First-principles data

r2SCAN meta-GGA run on La₂YO₄ in Fd3̄m finished: bulk modulus = 120 GPa
r2SCAN meta-GGA run on Be₂GeSiAs₄ in I4̄ finished: rms displacement along one axis at 0 K (Be) = 0.066 Å, rms displacement along one axis at 0 K (Ge) = 0.039 Å, rms displacement along one axis at 0 K (Si) = 0.047 Å, rms displacement along one axis at 0 K (As) = 0.039 Å